DFT results

compound, symmetry, method, result
Sc6Ge2As3Te, C2/m, DFT (r2SCAN), ω_p 2.78 eV; Fermi-surface rms average of v_F 4.72 ×10⁵ m/s; ρ_0 × λ 32.5 ×10⁻¹⁶ Ω m²; smallest intraband plasma frequency 2.38 eV; max. plasma freq. 3.34 eV; ρ_0λ along the best axis 21.9 ×10⁻¹⁶ Ω m²
Ga3MoTi2, No. 65, DFT (r2SCAN), G-modulus 77.0 GPa; modulus of elasticity 196 GPa; Poisson's ratio 0.28; mass density 7.20 g/cm³; bulk modulus 146 GPa; elastic anisotropy (universal index) 1.1